DFT results

formula; symmetry; functional; result
VSr3PO8; R3m; SevenNet-0 (machine-learned potential); conventional cell volume (hexagonal axes, Z = 3) 545.5 Å³
C14H18N2S6; P-1; r²SCAN+rVV10; cell volume V (40 atoms) 421.6 Å³